Computed values

calcite-type GaBO$_{3}$ [R$\bar{3}$c, No. 167] by DFT-r2SCAN => unit-cell volume (hexagonal axes, Z = 6) 257.0 Å³